Calculated properties

Task: estimate the r2SCAN result for Tb$_{2}$PmLi$_{3}$Se$_{6}$ (C2/m).
Answer: volume of the unit cell (24 atoms) 570.2 Å³